First-principles data

1. half-Heusler TiRhBi: DFT (r2SCAN) per-axis rms displacement of Ti atoms from equilibrium at 298 K 0.077 Å, per-axis rms displacement of Rh atoms from equilibrium at 298 K 0.076 Å, per-axis rms displacement of Bi atoms from equilibrium at 298 K 0.075 Å
2. tetragonal La-Ni-In compound La2Ni2In (P4/mbm): DFT (r2SCAN) per-axis rms displacement of La atoms from equilibrium at 298 K 0.104 Å, per-axis rms displacement of Ni atoms from equilibrium at 298 K 0.147 Å, per-axis rms displacement of In atoms from equilibrium at 298 K 0.118 Å
3. monoclinic Sc3SiSe2 (C2/c): DFT (r2SCAN) per-axis rms displacement of Sc atoms from equilibrium at 298 K 0.085 Å, per-axis rms displacement of Si atoms from equilibrium at 298 K 0.077 Å, per-axis rms displacement of Se atoms from equilibrium at 298 K 0.078 Å
4. tetragonal ordered Rb1.5K0.5S (P-4m2): r2SCAN+rVV10 per-axis rms displacement of Rb atoms from equilibrium at 298 K 0.158 Å, per-axis rms displacement of K atoms from equilibrium at 298 K 0.166 Å, per-axis rms displacement of S atoms from equilibrium at 298 K 0.147 Å